Within r2SCAN+U+rVV10, Br5CaMnNa [C2/c, no. 15] is found to have a valence-band separation E_v1 − E_v2 within the VBM spin channel of 0.00 eV.

GaHfO6Sb [P4_2nm, no. 102] was studied in r²SCAN, where its NLO coefficient d_powder equals 0.32 pm/V, its maximum SHG coefficient d for parallel pump and harmonic polarizations equals 0.75 pm/V and its Miller's ratio equals 0.010 pm/V.

Within a fit to the RPA's screening (on r2SCAN's bands), germanium disulfide (GeS2) [P4_2/nmc, no. 137] is found to have a screening parameter μ of 1.27 Å⁻¹.

Within HSE, a neutral lanthanum antisite on the magnesium site (La_Mg) in La2MgY [P4mm, no. 99] (32-atom supercell, elemental reference states) (remark: doubtful: it includes the strain energy of another functional's geometry) is found to have a formation enthalpy of 0.82 eV.

The (100) surface of CuV3 [Cmmm, no. 65] (9.2 Å thick) was studied in GGA-PBEsol, where its density of states within about 0.2 eV of the Fermi energy equals 1.127 states/eV per atom.

Within r²SCAN, LaAgIn2 [Cmcm] is found to have a reflectance dip wavelength of 520 nm and a reflectance at the dip minimum of 44 %.

Within r²SCAN, MgScHf2N4 [Imma] is found to have a K_0 of 223 GPa.

Holes in Be2Ge2As3P [C2] was studied in r2SCAN + spin-orbit coupling (remark: The undoped crystal's own electrons and holes change the coefficient by 10 μV/K or more up to 10¹⁸ per cm³ at 900 K, and the second set's often at heavier doping and lower temperature too. Those values hang on the gap, and on giving electrons and holes the same relaxation time. r2SCAN usually makes a gap too narrow. HSE06 gives these bands a gap of 1.24 eV), where its thermopower S with 1e+18 carriers/cm³ at 900 K equals 534 μV/K, its thermopower S with 1e+19 carriers/cm³ at 900 K equals 422 μV/K, its thermopower S with 1e+20 carriers/cm³ at 900 K equals 239 μV/K and its thermopower S with 1e+21 carriers/cm³ at 900 K equals 99 μV/K.

CaBe2Ge2 [P4/nmm] was studied in r²SCAN, where its ΔE_f equals -0.31 eV/atom.

AgPuS2 [P21/m] was studied in r²SCAN, where its highest spin moment in any atom-centred sphere equals 4.72 μB.

Y3AuZn [Cmcm] was studied in r²SCAN, where its elastic stiffness C44 equals 39.3 GPa, its elastic stiffness C55 equals 30.7 GPa and its elastic stiffness C66 equals 39.2 GPa.

Within r2SCAN+rVV10, Pnma CsPbBr3(010) on I4mm Pb2ZrTiO6(110) [perovskite (100)] is found to have an ideal work of separation of 0.940 J m-2, a shortest nearest-neighbour distance across the interface of 2.60 Å and an interface dipole of 1.39 eV.

Within r²SCAN, a neutral selenium vacancy (V_Se) in Be3Se4Zn [P-43m, no. 215] (selenium chemical potential at its upper limit) is found to have an unrelaxed defect formation energy of 5.17 eV and a change in net magnetic moment of 0.0 μB.

Sr3BiAs [Pmmn] was studied in r2SCAN+rVV10, where its Sr-projected ⟨ω_ph⟩ equals 102 cm⁻¹, its Bi-projected ⟨ω_ph⟩ equals 64 cm⁻¹ and its As-projected ⟨ω_ph⟩ equals 128 cm⁻¹.

KLiS [P4/nmm, no. 129] (at 600 kelvin) was studied in r²SCAN, where its 50% quantile of the κ_L-weighted phonon frequency distribution equals 63 cm⁻¹ and its 90% quantile of the κ_L-weighted phonon frequency distribution equals 172 cm⁻¹.

The 237Np nuclear gamma resonance (NGR) spectrum of NpO3Sc [Pnma, no. 62] was studied in r²SCAN, where its isomeric shift of Np referred to NpAl2 equals 28 mm/s.

CsF6GaZn [P312, no. 149] (cell parameters taken from CsZnAlF6) was studied in r²SCAN, where its lowest zone-center optical phonon frequency (negative if imaginary) equals 61.58 cm⁻¹, its ⟨ε_∞⟩ equals 2.054, its mean long-wavelength refractive index equals 1.433 and its birefringence (n_e − n_o) equals -0.014.

GaNb4Se4Te4 [F-43m, no. 216] was studied in r2SCAN+rVV10, where its energy above the ground-state hull equals 0.0 meV atom⁻¹, its cohesive energy equals 4.71 eV/atom, its ρ equals 6.40 g/cm^3 and its formation energy per atom including spin-orbit coupling equals -0.789 eV/atom.

ilmenite-type ZnGeO3 [R-3] (temperature: 300) was studied in Boltzmann equation in PET-MAD, on a structure that the potential relaxed and DFT didn't, where its coherence fraction κ_C/κ_L at 300 K (MLIP, BTE) equals 4.21 %, its relative weight of the four-phonon channel in the scattering of phonons that carry heat, from MLIP-based Boltzmann transport at 300 K equals 7.9 %, its κ-weighted median phonon MFP (MLIP, BTE, 300 K) equals 37.3 nm, its aa component of the lattice thermal conductivity tensor at 300 K (phonon Boltzmann equation, ML interatomic potential) equals 9.89 W m-1 K-1, its lattice contribution to the thermal conductivity along b at 300 K (Boltzmann transport, ML interatomic potential) equals 9.89 W m-1 K-1 and its lattice contribution to the c-axis thermal conductivity at 300 K from Boltzmann transport theory with a machine learning potential (MLP) equals 7.71 W m-1 K-1.

Within GGA-PBEsol, the (0001) surface of Al2Fe5 [R-3m, no. 166] (11.6 Å thick) is found to have a density of states within about 0.2 eV of the Fermi energy of 0.666 states/eV per atom, a spin polarisation in the vicinity of the Fermi level of -37.99 % and a largest atomic spin magnetic moment of 2.563 μB.

Within r2SCAN + spin-orbit coupling, free carriers (electrons) in As3PSn2Zn2 [C2, no. 5] (remark: The undoped crystal's own electrons and holes change the coefficient by 10 μV/K or more up to 10¹⁸ per cm³ at 900 K, and the second set's often at heavier doping and lower temperature too. Those values hang on the gap, and on giving electrons and holes the same relaxation time. r2SCAN usually makes a gap too narrow. HSE06 gives these bands a gap of 0.95 eV) is found to have a maximum power factor divided by relaxation time at 300 K with a Seebeck coefficient magnitude of at least 100 μV/K of 0.80 ×10¹⁰ W/(m K² s).

Within PET-OMAD-S (machine-learned potential), AuCs2CuI6 [I4/mmm, no. 139] is found to have a ΔE_f of -0.84 eV/atom.

BaCoLaMg2 [P4/mmm, no. 123] was studied in GGA-PBEsol, where its ΔE_f equals -0.05 eV/atom.

A boron-on-carbon substitution (B_C) in rhombohedral barium cyanamide (1/12 substitution) was studied in mBJ, where its calculated largest E_g near the Fermi energy equals 2.724 eV and its calculated energy of the lowest unoccupied state relative to the highest occupied state equals 1.804 eV.